[r2SCAN meta-GGA] α-zinc diphosphide [P43212]: magnetic moment per formula unit = 0.00 μB
[r2SCAN+rVV10] Zr2SnO5 [P4/mmm]: magnetic moment = 0.00 μB/formula unit
[r2SCAN meta-GGA] Ru15InB24 [P3m1]: total spin moment = 0.00 μB per formula unit
[r2SCAN meta-GGA] TlYO3 [R-3]: total spin moment per formula unit = 0.00 μB
[r2SCAN meta-GGA] ScMo2Al4 [I4/mmm]: total spin moment = 0.00 μB/formula unit
[PBEsol+SOC] Ba2UCuO6 [I4/m] (remark: other calculations of this phase find no net moment): total spin moment per formula unit = 0.98 μB
[r2SCAN meta-GGA] Zr2CH [P3m1]: magnetic moment = 0.63 μB/formula unit
[HSE06 hybrid DFT] Ba3Hf2TaNbO12 [R3m]: magnetic moment = 0.00 μB per formula unit